Task: estimate the r2SCAN meta-GGA result for Y3FeB7 [Cmcm] (remark: metallic, and in good metals electrons carry most of the heat).
Answer: Pugh's ratio B/G 1.13, P-wave velocity V_P 8.34 km s⁻¹, S-wave velocity V_S 5.31 km s⁻¹, average acoustic velocity 5.84 km s⁻¹, Debye temperature (Θ_D) 774 K and amorphous limit of the lattice thermal conductivity 2.1 W m-1 K-1

Task: estimate the r2SCAN+SOC result for electrons in Zn2GaO2N [Cmc21].
Answer: Seebeck coefficient at 600 K and a carrier concentration of 1e+18 cm⁻³ -372 uV/K, Seebeck coefficient at 600 K and a carrier concentration of 1e+19 cm⁻³ -186 uV/K and Seebeck coefficient at 600 K and a carrier concentration of 1e+20 cm⁻³ -60 uV/K

Task: estimate the r2SCAN meta-GGA result for LaY3 [Cmmm].
Answer: C11 63.0 GPa, C12 22.6 GPa, C22 42.7 GPa, C23 22.5 GPa and C33 61.6 GPa

Task: estimate the dielectric-dependent PBE0 result for amorphous Si0.7Ba0.3O1.03N0.44 on monolayer MoSe2 (remark: a learned potential made the glass; this method failed its lab check).
Answer: calculated band gap of the dielectric 5.515 eV

Task: estimate the r2SCAN+rVV10 result for C14H11N2O11Tb [P-1].
Answer: C44 7.9 GPa, C55 12.5 GPa, C66 18.5 GPa, C14 -4.4 GPa, C15 0.7 GPa and C16 -9.2 GPa

Q: What does r2SCAN+rVV10 give for an Ag(001) coating on VC(001) (rock salt structure)?
A: The work of separation (WoS) is 1.67 J/m2, the adhesion energy W_ad (capped at twice the metal's surface energy) is 1.67 J/m2, the θ_c is 73 ° and the metal–substrate distance is 2.36 Å.

Q: What does r2SCAN meta-GGA give for NbFeSi2 [Pbam]?
A: The average volume per atom is 13.1 Å³ per atom.

Q: What does PET-MAD-S 1.6 (machine-learned potential) give for Li3BiSe3S [Cm] (remark: without LO-TO splitting)?
A: The top zone-centre optical mode is 392 cm^-1.